First-principles data

- layered lithium chromium oxide: PET-OMat-S (machine-learned potential) (remark: not the ground state) unit-cell volume (hexagonal axes) 110.3 Å³, number of formula units Z 3
- CePd2Al3In5 (space group Cm): DFT (PBEsol) unit-cell volume 452.7 Å³, number of atoms in the cell 22
- Cd3Hg2STe4 (space group R3m): DFT (PBEsol) unit-cell volume (hexagonal axes, 30 atoms) 969.7 Å³, volume per atom 32.32 Å³
- Dy2Tm3S6 (space group C2/m): r2SCAN meta-GGA unit-cell volume (22 atoms) 483.3 Å³